hexagonal Nb<sub>4</sub>InSnC<sub>2</sub> (P-6m2, No. 187) by r2SCAN => occupation n_5s per Sn atom 1.3, E<sub>F</sub>-referenced center of mass of the occupied Sn 5s partial DOS -8.09 eV, occupation n_5p per Sn atom 2.7, E<sub>F</sub>-referenced center of mass of the occupied Sn 5p partial DOS -3.82 eV, occupation n_2p per C atom 3.1, E<sub>F</sub>-referenced center of mass of the occupied C 2p partial DOS -4.73 eV
triclinic HgCaBaP₂ (P1, #1), ordered P1 structure with 64% unlike-atom pairs by EV93 => hole effective mass m<sub>h</sub>* harmonically averaged over directions 0.369 m₀
CaRuPF (P4/nmm) by r2SCAN => imaginary part of the interband dielectric function at 3 eV 8.8, imaginary part of the interband dielectric function at 5 eV 4.5
monoclinic H<sub>2</sub>SO<sub>4</sub> (C2/c, No. 15) by r2SCAN+rVV10 => ∂E<sub>g</sub>/∂p 107 meV/GPa, theoretical dE_g/d ln V -1.83 eV, theoretical rate of change of the minimum vertical gap with the natural logarithm of volume -2.97 eV, bulk modulus B 17.1 GPa
cubic Sc<sub>4</sub>C<sub>3</sub> (I-43d, No. 220) by r2SCAN (remark: signs depend on the cell's orientation) => e<sub>14</sub> component of the piezoelectric stress tensor 1.31 C/m2
orthorhombic Ca<sub>2</sub>BN<sub>2</sub>Cl (Pnma, No. 62) by r2SCAN => energy separation between the two highest valence bands 0.00 eV
FePd6In (P4/mmm) by r2SCAN+SOC => MAE per unit volume -0.23 MJ/m³, magnetocrystalline anisotropy energy -0.17 meV per magnetic atom, spin-only magnetisation 0.44 T
SrCrTi(PO4)3 (R3c) by r2SCAN+U => Pugh's ratio B/G 2.31, speed of sound (longitudinal) 7.97 km/s, transverse acoustic velocity 4.18 km/s, average acoustic velocity 4.67 km/s, θ<sub>Debye</sub> 592 K, minimum lattice contribution to the thermal conductivity 1.6 W/m-K
InAlWO₆ (P3̄1c, No. 163) by r2SCAN => m<sub>e</sub>* in the ab plane 1.4 m₀, electron effective mass m<sub>e</sub>* along the c direction 0.82 m₀
Sc2ZrO5 (P31m) by r2SCAN => volume per atom 11.9 A^3/atom
monoclinic AgAuCl<sub>4</sub> (C2/c, No. 15), Cl-site S, site 8f at 0.12 0.02 0.41, in equilibrium with the phases into which the crystal would decompose by r2SCAN+rVV10 with HSE06 band edges => E<sub>f</sub>(q = 0, E<sub>F</sub> = E<sub>VBM</sub>) 0.90 eV, E<sub>f</sub>(q = -1, E<sub>F</sub> = E<sub>VBM</sub>) 2.61 eV
monoclinic C<sub>15</sub>H<sub>12</sub>ClN<sub>5</sub>O (P2<sub>1</sub>, No. 4) by r2SCAN+rVV10 => occupation n_2p per N atom 3.3, occupied N 2p band centre relative to the VBM -4.73 eV, occupation n_3p per Cl atom 5.1, occupied Cl 3p band centre relative to the VBM -3.10 eV
orthorhombic MoPd<sub>2</sub> (Immm, No. 71), on the lattice of TiPd2 by HSE06 => theoretical energy gap 0.00 eV
cubic ScHfCo<sub>2</sub> (Fm-3m, No. 225) by r2SCAN => size of the spin moment per scandium atom with spin-orbit interaction included 0.27 μ_B, size of the spin moment per hafnium atom with spin-orbit interaction included 0.27 μ_B, size of the spin moment per cobalt atom with spin-orbit interaction included 1.23 μ_B, total spin moment (SOC included) 1.15 μB per formula unit
monoclinic Cu<sub>2</sub>ZrSeS<sub>2</sub> (C2/m, No. 12), free carriers (electrons) by HSE06+SOC => thermopower at 300 K for a doping level of 1e+18 cm⁻³ -482 μV/K, thermopower at 300 K for a doping level of 1e+19 cm⁻³ -287 μV/K, thermopower at 300 K for a doping level of 1e+20 cm⁻³ -121 μV/K, thermopower at 300 K for a doping level of 1e+21 cm⁻³ -20 μV/K
orthorhombic CaNi<sub>2</sub>O<sub>3</sub>(O<sub>2</sub>) (Pmmn, No. 59), (021) facet, outermost layer 2 O, subsurface O, from the bulk band edges by HSE06 => surface electron affinity (EA) 4.80 eV
BaRu2Xe5F22 (Fmmm) by r2SCAN => avg. spin mag. moment per Ru (own + induced) 3 μ_B
Sr16Cu8O23 (P-1) by r2SCAN+U => mean Sr Bader volume 16.4 Å3, mean Cu Bader volume 13.1 Å3, mean O Bader volume 14.3 Å3
NbGa (Cmmm) by MS-B86bl => N(E) within ~0.2 eV of E<sub>F</sub> 0.424 states/eV per atom, average electron speed at the Fermi level 5.519 10⁵ m/s, isotropically averaged Drude plasma energy 5.627 eV, ρ<sub>0λ</sub> averaged over transport directions 10.58 10⁻¹⁶ Ω m²
monoclinic Y<sub>6</sub>CoPt<sub>2</sub> (P2<sub>1</sub>/c, No. 14) by r2SCAN => D(E<sub>F</sub>) with spin-orbit interaction 0.78 per eV per atom, E<sub>coh</sub> (SOC) 5.00 eV atom⁻¹
LaTa7O19 (P-6c2) by r2SCAN (remark: signs depend on the cell's orientation) => ionic contribution to the electro-optic coefficient r<sub>22</sub> -0.46 pm/V
orthorhombic Cs<sub>3</sub>AsSe<sub>4</sub> (Pnma, No. 62) by r2SCAN+rVV10 => formation energy per atom -1.04 eV atom⁻¹
rhombohedral Tl<sub>2</sub>BaBe<sub>2</sub>F<sub>8</sub> (R-3m, No. 166) by r2SCAN+rVV10 => formation energy per atom -3.26 eV atom⁻¹
monoclinic LiCeClF<sub>4</sub> (C2/m, No. 12) by r2SCAN shifted to the HSE06 gap => theoretical onset–gap separation (E<sub>onset</sub> − E<sub>gap</sub>) 0.23 eV, direct optical absorption onset E<sub>onset</sub> at 10 μm⁻¹ 2.81 eV, α<sub>dir</sub>(589 nm) 0.00 per μm, limiting efficiency of a 0.5-micrometre-thick solar cell based on the direct absorption spectrum 9.2 %
Ti3Mo5 (P-4m2) by PET-OMAD-S (machine-learned potential) => wavenumber of the lowest-lying optical phonon at the Brillouin zone centre (negative if imaginary) 148.9 cm^-1
Tl2PbIn2Te3 (I4cm) by r2SCAN+rVV10 => volume per atom 31.5 A^3/atom
chalcopyrite CuBSe<sub>2</sub>, positive charge carriers (holes) by HSE06+SOC => thermopower at 900 K for a doping level of 1e+18 cm⁻³ 643 μV/K, thermopower at 900 K for a doping level of 1e+19 cm⁻³ 447 μV/K, thermopower at 900 K for a doping level of 1e+20 cm⁻³ 267 μV/K, thermopower at 900 K for a doping level of 1e+21 cm⁻³ 138 μV/K
cubic Sr<sub>2</sub>GdUO<sub>6</sub> (Fm-3m, No. 225) by r2SCAN+U => energy above hull (E<sub>hull</sub>) 138 meV per atom, theoretical density 6.68 g cm⁻³
hexagonal Hf<sub>4</sub>AlC<sub>2</sub>As (P-6m2, No. 187) by HSE06 => N(E) within ~0.2 eV of E<sub>F</sub> 0.352 states/eV per atom
tetragonal NdOBr(001)/chalcopyrite MgGeAs<sub>2</sub>(001) interface, fit 2 by r2SCAN+rVV10 => work per unit area to separate the interface into two free surfaces 0.417 J/m², shortest nearest-neighbour distance across the interface 2.82 angstrom, interfacial dipole energy 0.0226 eV
monoclinic BaV<sub>2</sub>O<sub>6</sub> (C2/m, No. 12), positive charge carriers (holes) by r2SCAN+SOC (remark: The holes are so heavy that they may hop rather than move in bands, which the calculation assumes) => peak relaxation-time-normalized power factor at 300 K 14 ×10¹⁰ W/(m K² s), peak relaxation-time-normalized power factor at 600 K 16 ×10¹⁰ W/(m K² s), peak relaxation-time-normalized power factor at 900 K 15 ×10¹⁰ W/(m K² s)
trigonal Hf<sub>3</sub>PtZn<sub>2</sub> (P-3m1, No. 164) by PBEsol => K<sub>0</sub> 146 GPa